DFT results

When α-Mg is calculated with MEAM (force field), the unit-cell volume (2 atoms) is 46.35 Å³. We ran MS1 on Y4GaSi3 in Cm and found that its unit-cell volume is 357.0 Å³, its number of atoms in the cell is 16 and its volume per atom is 22.31 Å³. When scacchite (MnCl2) in R-3m is calculated with DFT (LDA), the unit-cell volume (hexagonal axes, 9 atoms) is 185.2 Å³. When In4ZrSe2S6 in R3m, no. 160 is calculated with r2SCAN+rVV10, the unit-cell volume (hexagonal axes, Z = 3) is 945.0 Å³. When Sr2HfBiO6 in P2_1/c, no. 14 is calculated with DFT-PBEsol, the unit-cell volume (Z = 2) is 289.5 Å³. When AgAu3Ga4O8 in R-3m, no. 166 is calculated with DFT-r2SCAN, the unit-cell volume (hexagonal axes, 48 atoms) is 576.8 Å³. When Ti3Co2Pt in P4/mmm is calculated with DFT-r2SCAN, the unit-cell volume (Z = 1) is 85.32 Å³. We ran DFT-r2SCAN on Ni4Sb3Te2 in P6_3/mmc, no. 194 and found that its unit-cell volume (18 atoms) is 355.0 Å³. When SrPd2SiP in I4mm, no. 107 is calculated with r2SCAN+SOC, the unit-cell volume is 179.6 Å³ and the number of atoms in the cell is 10. We ran vdW-DF2 on K3Ta2AsSe11 in Cc, no. 9 and found that its unit-cell volume (Z = 4) is 2115 Å³ and its volume per atom is 31.11 Å³. We ran SevenNet-l3i5 (machine-learned potential) on CrN in P6_3mc, no. 186 and found that its unit-cell volume is 127.5 Å³ and its number of formula units Z is 8. We ran DFT-PBEsol on CdZn2SSe2 in P3m1, no. 156 and found that its unit-cell volume (6 atoms) is 138.6 Å³ and its volume per atom is 23.10 Å³. When BaTiF6 in Fm-3m, no. 225 is calculated with DFT (LDA), the unit-cell volume is 663.2 Å³ and the number of atoms in the cell is 32. We ran r2SCAN+D3(BJ) on Zr2S2SeTe in P3m1, no. 156 and found that its unit-cell volume is 152.1 Å³, its number of atoms in the cell is 6 and its volume per atom is 25.35 Å³. We ran PBEsol+D3(BJ) on K2SiP2 in Ibam and found that its unit-cell volume is 501.5 Å³ and its number of atoms in the cell is 20. When CdMgAuSn in F-43m is calculated with PW91, the unit-cell volume is 349.2 Å³ and the number of atoms in the cell is 16.